First-principles data

We ran r2SCAN+rVV10 on monoclinic P₂Ra₂Se₆ in No. 14 and found that its mean refractive index change per unit pressure is 58.86 10⁻³ per GPa, its stress-optical constant C_max is 37.74 per TPa, its highest AO figure of merit for longitudinal acoustic waves is 160 10⁻¹⁵ s³/kg and its largest Brillouin scattering figure of merit n⁷p²/ρv is 1774.6 10⁻⁹ m² s/kg. When 3R-AgO₂Sc is calculated with r2SCAN+rVV10, the mean refractive index change per unit pressure is 3.73 10⁻³ per GPa, the stress-optical constant C_max is 11.04 per TPa, the highest AO figure of merit for longitudinal acoustic waves is 2.62 10⁻¹⁵ s³/kg and the largest Brillouin scattering figure of merit n⁷p²/ρv is 191 10⁻⁹ m² s/kg. We ran r2SCAN+rVV10 on rhombohedral ClF₂Rb in No. 166 and found that its mean refractive index change per unit pressure is 17.11 10⁻³ per GPa, its stress-optical constant C_max is 8.4 per TPa and its highest AO figure of merit for longitudinal acoustic waves is 8.99 10⁻¹⁵ s³/kg. When cadmium silicon phosphide chalcopyrite is calculated with r2SCAN+rVV10, the mean refractive index change per unit pressure is -3.41 10⁻³ per GPa, the stress-optical constant C_max is 38.98 per TPa, the highest AO figure of merit for longitudinal acoustic waves is 16.7 10⁻¹⁵ s³/kg and the largest Brillouin scattering figure of merit n⁷p²/ρv is 158.6 10⁻⁹ m² s/kg.